Crystal	Space group	System	Theory	avg. phonon linewidth/frequency (300 K, BTE, ML potential) [%]
BaAu2Te2	R-3m	temperature: 300	Boltzmann equation in PET-MAD, on a structure that the potential relaxed and DFT didn't	8.50